DFT results

F$\bar{4}$3m SiC(110)/P$\bar{1}$ Mg$_{2}$V$_{2}$O$_{7}$(001) by r2SCAN+rVV10 with HSE06 band edges -> valence band lineup (SiC measured from Mg$_{2}$V$_{2}$O$_{7}$) 2.42 eV, conduction band lineup (SiC measured from Mg$_{2}$V$_{2}$O$_{7}$) 0.42 eV
I4$_{1}$/amd HfSiO$_{4}$(110)/Pnma Ca$_{2}$Ge(100) by r2SCAN+rVV10 with HSE06 band edges -> valence band lineup (HfSiO$_{4}$ measured from Ca$_{2}$Ge) -5.78 eV, conduction band lineup (HfSiO$_{4}$ measured from Ca$_{2}$Ge) 0.813 eV
I$\bar{4}$2d AgAlTe$_{2}$(110)/I$\bar{4}$2d CuInTe$_{2}$(110), coincidence cell 3 by r2SCAN+rVV10 with HSE06 band edges (remark: this method missed its lab check) -> valence band lineup (AgAlTe$_{2}$ measured from CuInTe$_{2}$) -0.45 eV, conduction band lineup (AgAlTe$_{2}$ measured from CuInTe$_{2}$) 0.68 eV
Pnma BaSi2O5(100) on I-42m Ag2BaGeS4(100) by r2SCAN+rVV10 with HSE06 band edges -> valence band lineup (BaSi$_{2}$O$_{5}$ measured from Ag$_{2}$BaGeS$_{4}$) -0.90 eV, conduction band lineup (BaSi$_{2}$O$_{5}$ measured from Ag$_{2}$BaGeS$_{4}$) 4.16 eV
I$\bar{4}$2d ZnSiAs$_{2}$(110)/P$\bar{3}$m1 CaI$_{2}$(0001) by r2SCAN+rVV10 with HSE06 band edges -> valence band lineup (ZnSiAs$_{2}$ measured from CaI$_{2}$) 1.67 eV, conduction band lineup (ZnSiAs$_{2}$ measured from CaI$_{2}$) -0.91 eV
Fm$\bar{3}$m Li$_{2}$Te(110)/Ia$\bar{3}$ Gd$_{2}$O$_{3}$(110) by r2SCAN+rVV10 with HSE06 band edges (remark: 4f levels left out) -> valence band lineup (Li$_{2}$Te measured from Gd$_{2}$O$_{3}$) 2.42 eV, conduction band lineup (Li$_{2}$Te measured from Gd$_{2}$O$_{3}$) -0.05 eV
I4mm BaSrTi$_{2}$O$_{6}$(100) [perovskite (110)]/F$\bar{4}$3m ScPdSb(110) by r2SCAN+rVV10 with HSE06 band edges -> valence band lineup (BaSrTi$_{2}$O$_{6}$ measured from ScPdSb) -3.38 eV, conduction band lineup (BaSrTi$_{2}$O$_{6}$ measured from ScPdSb) -0.48 eV
Pnma Ca$_{3}$AsN(100)/I$\bar{4}$2d MgGeP$_{2}$(110) by r2SCAN+rVV10 with HSE06 band edges -> valence band lineup (Ca$_{3}$AsN measured from MgGeP$_{2}$) 0.59 eV, conduction band lineup (Ca$_{3}$AsN measured from MgGeP$_{2}$) 0.14 eV